Calculated properties

In₇P₂AsSb₄ [R3m] / DFT-r2SCAN / unit cell volume (hexagonal axes) 1321 Å³ / number of formula units Z 3
HfSnC₂ [P3m1] / DFT-PBE / unit cell volume 194.4 Å³ / number of formula units Z 3 / volume per atom 16.20 Å³
CsTi2ZnBi5 [Cmmm] / r²SCAN+rVV10 / unit cell volume (Z = 2) 547.2 Å³
YPS [Pnma] / DFT-r2SCAN / cell volume V 236.8 Å³ / number of atoms in the cell 12
cristobalite-type BAsO₄ / PET-OMat-S (machine-learned potential) / cell volume V (12 atoms) 144.4 Å³
3R-MoSe2 [R3m] / DFT (LDA) / cell volume (hexagonal axes, 9 atoms) 173.9 Å³
Ba₅SrZn₂ [I4/mmm] / PET-MAD-S 1.6 (machine-learned potential) / volume of the conventional unit cell 752.9 Å³ / number of atoms in the cell 16
NiPt₂ [Cmmm] / EAM (force field) / cell volume V 161.8 Å³ / number of atoms in the cell 12
RbNaSe [F-43m] / DFT-r2SCAN / unit cell volume (Z = 4) 430.7 Å³
RhPd₃Bi₈ [R3̄] / r²SCAN+rVV10 / volume of the unit cell (hexagonal axes) 906.5 Å³ / number of formula units Z 3 / volume per atom 25.18 Å³
HfTa₃Nb₂C₆ [P3m1] / vdW-DF3-opt2 / unit cell volume 135.6 Å³ / number of atoms in the cell 12
Sr₃RhC₃P₂N [Pm] / r²SCAN+rVV10 / volume of the unit cell (20 atoms) 422.5 Å³